Calculated properties

CdCl2-type NiI2 in No. 166 by r2SCAN+U+rVV10 -> gap slope with pressure -52.7 meV/GPa, calculated gap slope with log volume 1.08 eV, calculated least direct gap slope with log volume 0.25 eV, log moment slope with log volume 0.10, hydrostatic bulk modulus 20.5 GPa; vs measured: pressure slope of the gap -62 meV/GPa (single crystal, 298 K, charge-transfer gap, linear fit under pressure, near-IR absorption edge), bulk modulus 27.7 GPa
CaBi2O4 in R-3m by r2SCAN+rVV10 -> gap slope with pressure -83.2 meV/GPa, calculated gap slope with log volume 3.40 eV, calculated least direct gap slope with log volume 4.14 eV, hydrostatic bulk modulus 40.9 GPa
Ga6Ba5H2 in No. 165 by r2SCAN -> gap slope with pressure -36.2 meV/GPa, calculated gap slope with log volume 1.09 eV, calculated least direct gap slope with log volume 0.64 eV, hydrostatic bulk modulus 30.2 GPa
Ga2Mg2Se5 in No. 164 by r2SCAN+rVV10 -> gap slope with pressure 62.1 meV/GPa, calculated gap slope with log volume -2.36 eV, calculated least direct gap slope with log volume -2.36 eV, hydrostatic bulk modulus 38.0 GPa
Ba2CuP2O8 in No. 12 by r2SCAN -> gap slope with pressure 12.9 meV/GPa, calculated gap slope with log volume -0.85 eV, calculated least direct gap slope with log volume -0.91 eV, log moment slope with log volume 0.05, hydrostatic bulk modulus 65.7 GPa
BiSc(PO4)2 in P-3m1 by r2SCAN -> gap slope with pressure 52.9 meV/GPa, calculated gap slope with log volume -6.54 eV, calculated least direct gap slope with log volume -7.58 eV, hydrostatic bulk modulus 124 GPa
Cd4TeSe2S in No. 121 by r2SCAN+rVV10 -> gap slope with pressure 45.5 meV/GPa, calculated gap slope with log volume -2.41 eV, calculated least direct gap slope with log volume -2.41 eV, hydrostatic bulk modulus 53.0 GPa
Zn3TeO6 in No. 15 by r2SCAN -> gap slope with pressure 39.2 meV/GPa, calculated gap slope with log volume -5.26 eV, calculated least direct gap slope with log volume -4.81 eV, hydrostatic bulk modulus 134 GPa